DFT results

According to r2SCAN, Nd₄O₄Se₃ (space group Amm2, No. 38) (remark: signs depend on the cell's orientation) has a piezoelectric tensor component e15 of 1.29 C/m2, a piezoelectric tensor component e24 of -0.02 C/m2, a piezoelectric tensor component e31 of 0.18 C/m2, a piezoelectric tensor component e32 of -0.08 C/m2 and a piezoelectric tensor component e33 of 0.03 C/m2.

At the Stillinger-Weber (force field) level, Zn6S3Se2Te (space group R3m) shows a lowest zone-center optical phonon frequency (negative if imaginary) of 37.92 cm^-1.

At the r²SCAN+rVV10 level, LiAlSi(110) (F4̄3m) with a BaTe(100) (Fm3̄m) overlayer, lattice match 2 shows an ideal work of separation of 0.494 J/m^2, a minimum atom–atom distance between film and substrate of 2.76 Å and an interface dipole potential of -0.717 eV.

According to r²SCAN + SOC, KNbS2 (space group P63/mmc) (remark: The undoped crystal's own electrons and holes change the coefficient by 10 μV/K or more up to 10¹⁸ per cm³ at 900 K, and the second set's often at heavier doping and lower temperature too. Those values hang on the gap, and on giving electrons and holes the same relaxation time. r2SCAN usually makes a gap too narrow. HSE06 gives these bands a gap of 1.29 eV) has a thermopower S (undoped, a direction, 600 K) of 53 μV K⁻¹ and a thermopower S (undoped, a direction, 900 K) of 30 μV K⁻¹.

At the r2SCAN level, La₂AuZn₃Al₄ (space group P4̄m2, No. 115) shows an ε_2^inter(3 eV) of 15 and an ε_2^inter(5 eV) of 8.0.

According to r2SCAN, Ga3AsN2 (space group P3m1) has a V/N of 14.7 Å³ per atom.

At the r2SCAN level, CuMg₂AlSe₄ (space group I4̄2m, No. 121) (at a temperature of 300 K) shows an ω at 50% κ_ph accumulation (100 nm grains) of 47 cm^-1 and an ω at 90% κ_ph accumulation (100 nm grains) of 122 cm^-1.

At the HSE06 level, SnPtS4 (space group P2/c) shows a V/N of 22.0 Å³ per atom.

According to r2SCAN, Cu2MnTi3S8 (space group R-3m) has a bulk modulus of 90 GPa.

At the r2SCAN level, the (001) surface plane of Ba₂(O₂)F₂ (space group C2/m, No. 12) (F termination above Ba) shows a surface energy γ of 0.36 J/m^2.

At the r2SCAN level, La₄YN₄ (space group C2/m, No. 12) shows a bulk modulus of 78.3 GPa.

According to r²SCAN+U, Na₃Li₃Cr₂F₁₂ (space group Ia3̄d, No. 230) has a density-of-states mass of conduction electrons of 13 m0, an effective density of states in the conduction band at 300 K of 1.2e+21 cm⁻³, a CB1–CB2 separation within the CBM spin channel of 0.00 eV, an energy of the opposite-spin conduction band minimum above the CBM of 0.84 eV, a valence band DOS mass of 20 m0 and an effective density of states at the valence band edge at 300 K of 2.2e+21 cm⁻³.

According to HSE06, Ca₃S₂BrCl (space group Cm, No. 8) has a Debye characteristic temperature from elastic data of 299.8 K.

According to r2SCAN, perovskite PrRuO₃ has a mean combined spin moment of each Ru atom and the polarization it induces of 1 Bohr magnetons.

According to r2SCAN, TiV3Mn4 (space group Pmmm) has a fractional change in magnetic moment per fractional change in volume of 2.84 and a bulk modulus of 66.7 GPa.

At the r²SCAN+U level, Y₂CoPdO₆ (space group P2₁/c, No. 14) (at a temperature of 600 K) shows a 100 × F_cubic/F_harmonic at classical thermal displacements of 22, a 4ph percentage of the scattering rate of heat-carrying modes of 12 and a percentage of κ_lat carried by phonon coherences of 23.

According to r2SCAN, Al₂MoO₆ (space group P4₂/mnm, No. 136) (at a temperature of 300 K) has an intragrain lattice thermal conductivity along a for a grain size of 100 nm of 8.2 W/(m·K), a b-axis κ_ph within one 100 nm crystallite of 8.2 W/(m·K) and a lattice thermal conductivity along the c axis within a single 100 nm grain of 6.3 W/(m·K).

At the r2SCAN level, Ti₆Pd₇Al₁₆ (space group Fm3̄m, No. 225) shows a superconducting energy gap of 0.42 meV, a relative spread of the superconducting gap of 67 %, a London penetration length of 95 nm, a SC coherence length (ξ) of 120 nm, an electronic specific heat coefficient γ including electron-phonon enhancement of 33 mJ/(K² mol of formula units) and a N(E_F) for both spins of 0.29 per eV per atom.

At the r²SCAN+rVV10 level, CaPtH₂F₈ (space group C2/m, No. 12) shows a formation energy of -2.24 eV atom⁻¹.

At the r2SCAN level, SrBi₁₅Ti₁₂O₄₈ (space group P1, No. 1) shows a density-of-states mass of conduction electrons of 1.9 m0, an effective density of states in the conduction band at 300 K of 6.5e+19 cm⁻³, a CB1–CB2 separation within the CBM spin channel of 2.47 eV, an energy of the opposite-spin conduction band minimum above the CBM of 2.47 eV, a m_h* of 3.3 m0 and a valence band DOS mass of 2.4 m0.

According to r²SCAN+SOC, the (010) surface plane of ordered Ta₀.₅Nb₀.₅W₃ (space group Imm2, No. 44) (9.0 Å slab) (remark: doubtful: it includes the strain energy of another functional's geometry) has a surface energy γ of 3.31 J/m^2.

At the r2SCAN level, the (100) surface plane of LaNiCuSi₂ (space group P4/nmm, No. 129) (LaNiCuSi₂ termination above LaNiCuSi₂) shows a surface energy γ of 1.53 J/m^2.

At the HISS level, Sc₃CuAl₂ (space group P4/mmm, No. 123) (remark: without LO-TO splitting) shows a highest optical phonon frequency at Γ of 295 cm^-1.

At the r2SCAN level, Hf2CuGe (space group P21/m) shows an abs(C_Q) for Ge of 3.68 MHz and a highest ν_NQR(Ge) of 0.567 MHz.

At the r2SCAN level, Y₂RhIr₃P₄ (space group P4̄m2, No. 115) shows an average interband ε₂ between 800 and 2500 nm of 22.

At the Boltzmann equation in r²SCAN, with Be's mass set to 65.4 level, Cu₂BeSiTe₄ (space group I4̄2m, No. 121) (temperature: 300, mass of: Be, mass: 65.4) shows a r2SCAN Boltzmann-transport lattice thermal conductivity κ_lat at 300 K, averaged over x, y and z, with the mass of one element artificially changed of 11.08 W/(m·K), a phonon thermal conductivity κ_ph in the highest-κ direction at 300 K, from the Boltzmann equation with r2SCAN and a modified mass for one element of 12.11 W/(m·K), a lowest directional κ_L at 300 K (r2SCAN, phonon BTE, mass of one element altered) of 9.02 W/(m·K), a ratio of maximum to minimum directional lattice thermal conductivity at 300 K from the Boltzmann transport equation with r2SCAN and an altered atomic mass for one element of 1.34, an orientationally averaged lattice thermal conductivity κ_l at 300 K with monoisotopic elements and mass substitution on one species (Peierls–Boltzmann equation, r2SCAN) of 11.42 W/(m·K) and a mean phonon Γ/ω at 300 K (r2SCAN BTE, atomic mass of one species altered) of 0.79 %.

According to PBEsol, Hg₂Cd₃SSe₄ (space group Imm2, No. 44) has a density of 6.518 g cm⁻³, a mean nearest-neighbor separation of 2.594 Å, a cell parameter a of 4.280 Å, a lattice constant b of 21.38 Å, a c of 6.049 Å and a mean bond length between the Hg site and its 4 nearest neighbours of 2.647 Å.

According to r²SCAN+U+rVV10, CuClF (space group Pmmn, No. 59) has a V/N of 17.3 Å³ per atom.

According to r2SCAN, YSn₂Ge (space group P4/mmm, No. 123) has a bare conduction-electron plasma energy E_p of 7.48 eV, a smallest principal value of unscreened ħω_p of 7.28 eV, an energy of the lowest plasmon mode of 14.48 eV, a plasmonic figure of merit −ε′/ε″ at 633 nm of 0.72, a solar absorptance at zero transmittance of 23 % and a luminous transmittance T_lum for a 10 nm thin film of 16 %.

At the r2SCAN level, YCuGa₃ (space group I4mm, No. 107) shows a bulk modulus of 95 GPa.

At the M06-SX level, zinc-blende BeS (under uniaxial strain of +1% in the [001] direction) shows a theoretical direct band gap of 7.157 eV, a strain energy per atom of 0.545 meV per atom and a σ_uniaxial (tensile > 0) of 1.367 GPa.

According to r2SCAN, KBi(SO₄)Cl₂ (space group P2₁2₁2₁, No. 19) has a 3p-projected electron count per K site in the occupied bands of 6.0, an occupied K 3p band centre relative to the VBM of -10.90 eV, a 6s-projected electron count per Bi site in the occupied bands of 1.9, an occupied Bi 6s band centre relative to the VBM of -8.10 eV, a 6p-projected electron count per Bi site in the occupied bands of 1.4 and an occupied Bi 6p band centre relative to the VBM of -3.03 eV.